Calculated properties

According to DFT (r2SCAN), Fe<sub>3</sub>Ni [P4/mmm] has a total magnetic moment per formula unit of 9.27 μB.
At the r²SCAN+rVV10 level, Ga<sub>2</sub>Te [Pm] shows a total magnetic moment per formula unit of 0.00 μB.